Crystal, Space group, Method, Result
As2SeS2, "Cm, #8", PBE+D3(BJ), conventional cell volume (20 atoms) 426.5 Å³
zinc-blende GaAs, F-43m, MACE-MPA-0 (machine-learned potential), unit cell volume (8 atoms) 189.0 Å³
MgLa2Y intermetallic, "P4mm, #99", DFT-r2SCAN, cell volume (Z = 1) 131.3 Å³
CrTiVO6, P42nm, r2SCAN+U, cell volume (18 atoms) 180.0 Å³